Calculated properties

crystal	space group	method	volume of the conventional unit cell (hexagonal axes) [Å³]	number of atoms in the cell
rhombohedral Cd4S3Te	R-3m	PET-OMAD-S (machine-learned potential)	513.3	24